{"compound": "MgIrF6(10-11)", "space_group": "No. 148", "system": "outermost layer a half-occupied layer of Mg, subsurface F", "method": "r²SCAN", "outer atoms move out from slab middle (Mg) [Å]": -1.29}
{"compound": "AgV(SO4)2(10-14)", "space_group": "No. 148", "system": "outermost layer O, subsurface O and O", "method": "r2SCAN+U", "outer atoms move out from slab middle (O) [Å]": -0.16}
{"compound": "half-Heusler TiCoSb(100)", "space_group": "No. 216", "system": "outermost layer a half-occupied layer of Co, subsurface TiSb", "method": "r²SCAN", "outer atoms move out from slab middle (Co) [Å]": -0.34}
{"compound": "GeAs4Se7(10-14)", "space_group": "No. 164", "system": "outermost layer Se, subsurface Se and GeAs4Se3", "method": "r2SCAN+rVV10", "outer atoms move out from slab middle (Se) [Å]": -0.13}
{"compound": "EuCo2As2(001)", "space_group": "No. 139", "system": "outermost layer a half-occupied layer of Eu, subsurface As", "method": "r²SCAN", "outer atoms move out from slab middle (Eu) [Å]": -0.32}
{"compound": "ordered CdSe0.5S0.5(001)", "space_group": "No. 122", "system": "outermost layer a half-occupied layer of Cd, subsurface SeS", "method": "r2SCAN+rVV10", "outer atoms move out from slab middle (Cd) [Å]": -1.25}
{"compound": "Ba5V3O12F", "space_group": "P63/m", "system": "(10-11) surface, ending in half a plane of O over Ba, half a plane of O and O", "method": "r²SCAN", "outer atoms move out from slab middle (O) [Å]": -0.10}
{"compound": "V6O13(20-1)", "space_group": "No. 12", "system": "outermost layer a half-occupied layer of O, subsurface V", "method": "r²SCAN", "outer atoms move out from slab middle (O) [Å]": 0.27}
{"compound": "NpOs2(111)", "space_group": "No. 227", "system": "outermost layer a half-occupied layer of Os, subsurface Np", "method": "r²SCAN", "outer atoms move out from slab middle (Os) [Å]": -0.28}
{"compound": "SrMgP3O2N5(10-1)", "space_group": "No. 14", "system": "outermost layer P, subsurface 2 N, O, SrMgN, P2O, 2 N, 2 N, P2O, SrMgN, O, 2 N, P, P, 2 N, O, SrMgN and P2O", "method": "r²SCAN", "outer atoms move out from slab middle (P) [Å]": -0.56}
{"compound": "Mg2Ir2Ge(101)", "space_group": "No. 71", "system": "outermost layer a half-occupied layer of Ge, subsurface Mg", "method": "r²SCAN", "outer atoms move out from slab middle (Ge) [Å]": -0.08}
{"compound": "Ag2BeSnTe4(001)", "space_group": "No. 121", "system": "outermost layer a half-occupied layer of Ag, subsurface 2 Te", "method": "r2SCAN+rVV10", "outer atoms move out from slab middle (Ag) [Å]": -1.20}
{"compound": "Cs3NpO4(OH)2·3H2O", "space_group": "C2/c", "system": "(11-1) surface, ending in H over 2 Cs, CsO2, O, OH, 2 H, O3H, H, H and O2H", "method": "r²SCAN", "outer atoms move out from slab middle (H) [Å]": 0.02}
{"compound": "CsCl-type VFe(110)", "system": "outermost layer VFe, subsurface VFe", "method": "r²SCAN", "outer atoms move out from slab middle (V) [Å]": -0.01, "outer atoms move out from slab middle (Fe) [Å]": -0.07}
{"compound": "NaMnF4(010)", "space_group": "No. 14", "system": "outermost layer F, subsurface F", "method": "r2SCAN+U", "outer atoms move out from slab middle (F) [Å]": -0.45}
{"compound": "Pr2Ni2Sn", "space_group": "Immm", "system": "(101) surface, ending in half a plane of Sn over Pr", "method": "r²SCAN", "outer atoms move out from slab middle (Sn) [Å]": -0.16}